Crystal	Space group	Theory	Result
In₂Se₇TeZn₅	Cm	HSE06	cell volume (Z = 2) 774.5 Å³
As₃Cl₂CsO₄	P1	r²SCANh	volume of the conventional unit cell (Z = 1) 248.2 Å³
Co4Pd3Pt	R-3m	r²SCAN	cell volume (hexagonal axes) 316.1 Å³; number of formula units Z 3; volume per atom 13.17 Å³
Ga₃Ho	P6₃/mmc	r²SCAN	volume of the unit cell 299.7 Å³; number of atoms in the cell 16; volume per atom 18.73 Å³
C₂LaNi	Amm2	r²SCAN	volume of the conventional unit cell (Z = 2) 111.3 Å³; volume per atom 13.91 Å³
CY₃	R-3m	LDA	volume of the unit cell (hexagonal axes) 284.7 Å³; number of atoms in the cell 12
AsCsF₆K	P3m1	HSE06	conventional cell volume 175.1 Å³; number of atoms in the cell 9; volume per atom 19.45 Å³
Ni₉Sb₂Ta	P4/mmm	r²SCAN	unit cell volume (12 atoms) 149.2 Å³
Se₃SiTl₂	P-1	r²SCAN	volume of the unit cell 360.4 Å³; number of formula units Z 2; volume per atom 30.03 Å³
InGa2AlSb4	R3m	PET-OMat-S (machine-learned potential)	cell volume V (hexagonal axes) 760.5 Å³; number of formula units Z 3
Au₆CoIn₂	C2/m	r²SCAN	volume of the unit cell (18 atoms) 320.7 Å³; volume per atom 17.81 Å³
wurtzite MgTe	-	PBEsol+D3(BJ)	unit cell volume (4 atoms) 128.7 Å³; volume per atom 32.18 Å³
LiCuO	I4/mmm	MACE-MPA-0 (machine-learned potential)	unit cell volume 286.4 Å³; number of atoms in the cell 24
Ni₉TiZr₂	R-3m	PBEsol	volume of the unit cell (hexagonal axes) 438.1 Å³; number of formula units Z 3
As₄In₈N₃Sb	P3m1	PET-OMAD-S (machine-learned potential)	volume of the unit cell (16 atoms) 379.7 Å³
Cl₇MoRe	P2₁/c	r²SCAN+U+rVV10	cell volume V (36 atoms) 861.1 Å³; volume per atom 23.92 Å³